Calculated properties

When Mg6NbO8 (space group Cmme) is calculated with r2SCAN, the conventional cell volume is 1230 Å³ and the number of formula units Z is 8.
We ran SevenNet-l3i5 (machine-learned potential) on bcc Ni and found that its conventional cell volume (2 atoms) is 21.73 Å³.
When ordered WSe0.5Te1.5 (space group Pm) is calculated with LDA, the conventional cell volume is 281.2 Å³ and the number of atoms in the cell is 12.
When LaAuAl6 (space group P4/mmm) is calculated with PET-OMAD-S (machine-learned potential), the conventional cell volume is 157.4 Å³, the number of atoms in the cell is 8 and the volume per atom is 19.67 Å³.
When ordered Ga0.375Al0.625Sb (space group R3m) is calculated with PET-OMAD-S (machine-learned potential), the conventional cell volume (hexagonal axes) is 1387 Å³ and the number of atoms in the cell is 48.
When Os4RhIr4 (space group I4/mmm) is calculated with PBE, the conventional cell volume (Z = 2) is 258.5 Å³.
When Li7P3S11 (space group P-1) is calculated with r2SCAN, the conventional cell volume (Z = 2) is 852.2 Å³ and the volume per atom is 20.29 Å³.
We ran r2SCAN on TiZn2Al (space group P4/mmm) and found that its conventional cell volume is 59.00 Å³ and its number of formula units Z is 1.
We ran r2SCAN on B2 PdCu (space group Pm-3m) and found that its conventional cell volume is 26.56 Å³, its number of formula units Z is 1 and its volume per atom is 13.28 Å³.
When YTiNbO6 (space group P21/c) is calculated with r2SCAN, the conventional cell volume (Z = 4) is 422.6 Å³.
We ran r2SCAN+rVV10 on C2SF6 (space group P21/m) and found that its conventional cell volume (Z = 2) is 234.0 Å³.
We ran MEAM (force field) on Fe (space group I4/mmm) and found that its conventional cell volume is 23.37 Å³ and its number of atoms in the cell is 2.
When Ba2ScO3F (space group I4mm) is calculated with r2SCAN, the conventional cell volume is 232.7 Å³ and the number of atoms in the cell is 14.
We ran PET-OMat-S (machine-learned potential) on ordered Hf0.5Zr0.5O2 (space group Pmn21) and found that its conventional cell volume is 154.7 Å³ and its number of atoms in the cell is 12.
We ran LDA on NbPtS4 (space group P2/m) and found that its conventional cell volume is 109.4 Å³ and its number of atoms in the cell is 6.
We ran r2SCAN on Ba2SrZr2SnO9 (space group P-3m1) and found that its conventional cell volume (Z = 1) is 216.2 Å³.
When YAl (space group Pm-3m) is calculated with vdW-DF2, the conventional cell volume is 49.19 Å³ and the number of formula units Z is 1.
We ran PET-OMat-S (machine-learned potential) on ZrTa2C3 (space group P-3m1) and found that its conventional cell volume is 70.56 Å³ and its number of atoms in the cell is 6.
We ran HSEsol on hexagonal close-packed Ru and found that its conventional cell volume is 25.90 Å³ and its number of atoms in the cell is 2.
We ran PBEsol on MgAgAs-type TiPtGe and found that its conventional cell volume is 207.3 Å³, its number of atoms in the cell is 12 and its volume per atom is 17.28 Å³.
We ran PET-OMat-S+D3(BJ) (machine-learned potential) on Sc2SeSCl2 (space group Pmm2) and found that its conventional cell volume is 140.7 Å³ and its number of atoms in the cell is 6.
We ran r2SCAN on PbP (space group Pmma) and found that its conventional cell volume (4 atoms) is 118.6 Å³.
When BaSbAsO6 (space group P312) is calculated with TPSS, the conventional cell volume (Z = 1) is 135.2 Å³.
We ran r2SCAN on Cu3Zn5 (space group Cmmm) and found that its conventional cell volume (Z = 2) is 204.4 Å³ and its volume per atom is 12.77 Å³.